orthorhombic Mn3Rh3Pt2 (Cmmm, #65)
functional: r2SCAN
C11: 284 GPa
C12: 157 GPa
C13: 156 GPa
C22: 282 GPa
C23: 140 GPa
C33: 277 GPa